Calculated properties

r2SCAN gives CaRu2Zn3 (space group P6/mmm) a shear modulus of 56.1 GPa, a tensile modulus of 146 GPa, a Poisson's coefficient ν of 0.30, a ρ of 7.33 g cm⁻³, a B of 115 GPa and a universal elastic anisotropy index of 0.40.
r2SCAN predicts that orthorhombic O7Sn2Zn3 (space group Cmc21) has a shear modulus of 79.2 GPa, a tensile modulus of 208 GPa, a Poisson's coefficient ν of 0.31, a ρ of 6.82 g cm⁻³, a B of 183 GPa and a universal elastic anisotropy index of 0.07.